hybrid DFT (HSE06) run on cadmium selenide (No. 87) finished: min. optical phonon freq. at Γ (imag. as negative) = 29.91 cm^-1
MACE-MPA-0 (machine-learned potential) run on V3Re4Si (Pmmm) finished: Voigt–Reuss–Hill shear modulus = 119.2 GPa, Hill-averaged Young's modulus = 318.1 GPa, isotropic Poisson ratio (VRH) = 0.334, isotropic aggregate VP = 5.852 km s⁻¹, S-wave velocity of the polycrystalline material = 2.922 km s⁻¹, Debye temperature from elastic constants = 407.3 K
DFT (r2SCAN) run on AgO (P21/c), at 300 K finished: median mean free path of heat carriers = 12 nm, median phonon group velocity (heat-carrying modes) = 1.9 km s⁻¹, median lifetime of heat-carrying phonons = 7.7 ps
DFT (r2SCAN) run on Ti3W2N6 (No. 166) finished: heat of formation = -1.10 eV/atom